[r²SCAN] PtP2O7 [P-1]: mean longitudinal polar phonon = 98 meV
[r2SCAN+rVV10 and r2SCAN] Ti3Pb2O8 [C2/m]: mean longitudinal polar phonon = 68 meV
[r²SCAN] Sn2Pt2NbY [Pmn21]: mean longitudinal polar phonon = 21 meV
[r²SCAN] RhSbSe [P213]: mean longitudinal polar phonon = 26 meV
[r²SCAN] Mg2PN3 [Cmc21]: mean longitudinal polar phonon = 92 meV